According to r2SCAN+rVV10, gallium(II) telluride in #166 has a Ga RMS displacement per axis at 298 K of 0.125 Å and a Te RMS displacement per axis at 298 K of 0.121 Å.
At the r2SCAN shifted to the HSE06 gap level, lithium zinc germanate in #7 shows an energy at which direct absorption first reaches 1 per micrometre of 5.12 eV, a computed onset energy in excess of the band gap E_g of 0.03 eV, an energy at which direct absorption first reaches 10 per micrometre of 5.59 eV, a direct absorption coefficient at 589 nm of 0.00 per μm and a theoretical maximum power conversion efficiency of a 0.5 μm thick solar cell from direct absorption of 0.0 %.
At the r2SCAN+U level, CeBiO2Cl2 in #99 shows an opposite-spin valence band edge below the VBM of 2.25 eV and an opposite-spin conduction band edge above the CBM of 0.00 eV.
According to r2SCAN+rVV10, CdSbAt in P21/m has an elastic tensor component C11 of 36.2 GPa, an elastic tensor component C12 of 4.0 GPa, an elastic tensor component C13 of 8.8 GPa, an elastic tensor component C22 of 45.2 GPa, an elastic tensor component C23 of 13.8 GPa and an elastic tensor component C33 of 18.6 GPa.
At the r2SCAN level, the 155Gd nuclear gamma resonance (NGR) spectrum of Ba4GdPd3O12 in #12 shows a Gd Mössbauer isomer shift with respect to a source in SmPd3 of 0.41 mm/s, a signed quadrupole coupling constant (QCC) of Gd of -1.40 mm/s, a principal EFG component V_zz at the Gd site of -3.18 ×10²¹ V/m² and an asymmetry parameter η of the Gd EFG tensor of 0.17.
According to r2SCAN, Hf2Fe in #227 (remark: metallic, and in good metals electrons carry most of the heat) has a Pugh's ratio B/G of 2.26, a longitudinal sound velocity v_L of 3.94 km s⁻¹, a shear sound velocity of 2.08 km s⁻¹, a mean sound velocity v_m of 2.33 km s⁻¹, a Debye temperature of 263 K and an amorphous limit of the lattice thermal conductivity of 0.65 W m⁻¹ K⁻¹.
According to r2SCAN, BaSrMgTeO6 in #216 (remark: signs depend on the cell's orientation) has a second harmonic generation (SHG) coefficient d14 of -0.40 pm/V.
According to r2SCAN + spin-orbit coupling, CB electrons in HgInAsSe in #160 (remark: The undoped crystal's own electrons and holes change the coefficient by 10 μV/K or more up to 10¹⁸ per cm³ at 300 K, up to 10¹⁸ at 600 K and up to 10¹⁹ at 900 K, and the second set's often at heavier doping and lower temperature too. Those values hang on the gap, and on giving electrons and holes the same relaxation time. r2SCAN can close a real gap) has a Seebeck coefficient at 900 K and a carrier concentration of 1e+18 cm⁻³ of -57 μV K⁻¹ and a Seebeck coefficient at 900 K and a carrier concentration of 1e+19 cm⁻³ of -85 μV K⁻¹.
At the r2SCAN+rVV10 shifted to the HSE06 gap level, Nd3Au3Bi4 in #220 (remark: 4f levels left out) shows a n_∞ of 5.21, an optical dielectric constant of 27.2, an optical constant n at 589 nm of 4.71, an energy at which direct absorption first reaches 1 per micrometre of 1.08 eV, a computed onset energy in excess of the band gap E_g of 0.32 eV and an energy at which direct absorption first reaches 10 per micrometre of 1.20 eV.
According to PBEsol, Al2AsP in #21 has an average volume per atom of 21.6 Å³/atom.
At the r2SCAN level, YScAlN3 in #156 shows an average volume per atom of 11.4 Å³/atom.
According to r2SCAN, Cs2LiAsO4 in Cmc21 has a max. EO coefficient r_ij of 2.47 pm/V, a maximum electro-optic figure of merit n³r of 11.3 pm/V and a maximum electro-optic figure of merit n³r/ε (ε along the field) of 1.48 pm/V.
According to r2SCAN+rVV10, Ba2RhPtN in #123 has a wavelength of the dip in reflectivity of 410 nm and a reflectivity at the dip of 43 %.
At the r2SCAN+rVV10+SOC level, CdHg2ZnTe4 in #115 (+2% biaxial (110) strain at constant perpendicular cell length) (remark: doubtful: the gap is so narrow that the bands may be crossed or inverted) shows a computed electronic band gap of 0.03 eV.
At the r2SCAN level, a film of Cd3W on a-Al2O3 (remark: a learned potential made the glass; this method failed a lab check: effective work function on HfO₂) shows an effective work function (EWF) of 3.82 eV.
At the HSE06 + spin-orbit coupling level, holes in Al2SnO(BO3)2 in #155 (remark: The holes are so heavy that they may hop rather than move in bands, which the calculation assumes) shows a maximum PF/τ at room temperature of 13 ×10¹⁰ W/(m K² s), a maximum PF/τ at 600 K of 12 ×10¹⁰ W/(m K² s) and a maximum PF/τ at 900 K of 11 ×10¹⁰ W/(m K² s).